Simulation summary

Mg5RhAg [P4/mmm] | r²SCAN | Mg–Rh nearest-neighbor distance: 2.69 Å | nearest-neighbour Mg–Mg distance: 2.81 Å | Mg–Ag nearest-neighbor distance: 2.95 Å
rhombohedral K2CaMnI6 [No. 148] | r²SCAN+U+rVV10 | me* in the ab plane: 6.3 m_0 | conduction-band effective mass along c: 6.0 m_0
Ca2MnVO6 [P21/m], (010) surface, ending in Ca2O2 over 2 O, from the bulk band edges | HSE | surface electron affinity (EA): 1.73 eV
monoclinic Sr2Rh2Al3 [No. 12] | r²SCAN | Im ε_inter at ħω = 3 eV: 9.3 | Im ε_inter at ħω = 5 eV: 4.1
orthorhombic Rb2Se (dirubidium selenide) [No. 62] | r²SCAN+rVV10 shifted to the HSE06 gap | static refractive index n(0): 1.91 | high-frequency dielectric constant ε∞: 3.66 | index of refraction n for 589 nm light: 2.02 | birefringence in the long-wavelength limit: 0.019 | 589 nm birefringence: 0.025 | energy at which direct absorption first reaches 1 per micrometre: 2.93 eV
Sr3RuO6 [P21/c] | r²SCAN | shear modulus: 42 GPa
Mg2HfNi9 [R-3m] | r²SCAN | Hf quadrupolar coupling magnitude: 1830 MHz | highest nuclear quadrupole resonance frequency of hafnium: 392 MHz
triclinic C6H16O14 [No. 2], at 2 GPa | r²SCAN+D3(BJ) | average electron effective mass: 0.67 m_0
Cu6GeMoS8 [F-43m] | r²SCAN | single-crystal elastic constant C11: 109 GPa | single-crystal elastic constant C12: 74.3 GPa | single-crystal elastic constant C44: 33.8 GPa
tetragonal BaIrZn2Al [No. 123] | r²SCAN | Ba 5d partial density of states at the Fermi level per eV per Ba atom: 0.78 | Ir 5d partial density of states at the Fermi level per eV per Ir atom: 0.14 | Zn 3d partial density of states at the Fermi level per eV per Zn atom: 0.007 | Al 3p partial density of states at the Fermi level per eV per Al atom: 0.18
orthorhombic Au4Si [No. 20] | r²SCAN | mean Bader charge on gold atoms: -0.24 e | mean Bader charge on silicon atoms: 0.97 e
tetragonal MoCu3 [No. 123] | r²SCAN | phonon-limited basal-plane resistivity at 300 K: 7.645 μΩ-cm | e-ph coupling constant: 0.391 | electron MFP at 300 K: 11.05 nm
orthorhombic Zr5Rh2In4 [No. 55] | r²SCAN | net spin moment: 0.00 μ_B/atom
chalcopyrite silver gallium disulfide [No. 122], V_Ga^{×} defect, Ga-rich limit | r²SCAN | formation energy before relaxation: 5.37 eV | change in total magnetic moment: 1 Bohr magnetons
hexagonal TiS (titanium monosulphide) [No. 187], +2.4% biaxial strain in (11-20), no Poisson relaxation | HSE | mean density of states in a window of roughly ±0.2 eV centred on EF: 0.096 states/eV per atom
trigonal Lu2PbAt2 [No. 164] | r²SCAN+rVV10 | E above hull: 6 meV per atom | density: 9.18 g cm⁻³ | formation enthalpy with spin-orbit coupling: -0.872 eV atom⁻¹ | DOS at EF with SOC: 0.10 per eV per atom